crystal  symmetry  functional  result
La2InGa3Al4  Amm2  hybrid DFT (HSE06)  unit-cell volume (20 atoms) 427.6 Å³
BeCsO4V  Pnma, #62  DFT (r2SCAN)  unit-cell volume 443.5 Å³; number of formula units Z 4
Ga2MoSe6  P1  r²SCAN+rVV10  unit-cell volume 1770 Å³; number of formula units Z 8
GeP16Si7Sr8  I-4, #82  DFT (r2SCAN)  unit-cell volume 1482 Å³; number of formula units Z 2; volume per atom 23.15 Å³
AlRu2Sc6  Immm, #71  DFT (r2SCAN)  unit-cell volume 744.8 Å³; number of formula units Z 4
Ca2Ag3AuGa4  P-4m2  DFT (r2SCAN)  unit-cell volume 204.6 Å³; number of atoms in the cell 10; volume per atom 20.46 Å³
CaMg5P4  P-3m1, #164  DFT (r2SCAN)  unit-cell volume (Z = 1) 204.8 Å³
CdZn2S3  I-4m2  PET-OMat-S (machine-learned potential)  unit-cell volume 264.6 Å³; number of atoms in the cell 12
Sr2GaTaO6  C2/m  DFT (PBE)  unit-cell volume 253.5 Å³; number of formula units Z 2
Y2ScGaN4  P4mm  DFT (PBEsol)  unit-cell volume 100.7 Å³; number of formula units Z 1
BeB  P4/nmm  DFT (r2SCAN)  unit-cell volume (4 atoms) 31.64 Å³
B2 RuAl  Pm-3m  DFT (PBE)  unit-cell volume 27.10 Å³; number of formula units Z 1; volume per atom 13.55 Å³
GeI2 (germanium diiodide)  P3m1, #156  DFT-LDA  unit-cell volume 302.2 Å³; number of atoms in the cell 9
simple cubic Ge  Pm-3m  DFT-LDA  unit-cell volume (1 atom) 18.48 Å³
PtY  P63/mmc, #194  DFT (r2SCAN)  unit-cell volume (4 atoms) 93.91 Å³; volume per atom 23.48 Å³
AgAuSe4Y2  P-6m2, #187  r²SCAN+rVV10  unit-cell volume (Z = 1) 238.9 Å³